Simulation summary

## ScNbGe (space group P4/nmm)
OFR2 results
unit cell volume: 112.0 Å³
number of atoms in the cell: 6

## Cs₂UBr₆ (space group Fm3̄m)
PBEsol results
unit cell volume: 1331 Å³
number of atoms in the cell: 36

## SnSi₂O₆ (space group C2)
PBE results
unit cell volume: 261.4 Å³
number of formula units Z: 2

## LaAu (space group Cmcm)
r²SCAN results
unit cell volume: 221.7 Å³
number of formula units Z: 4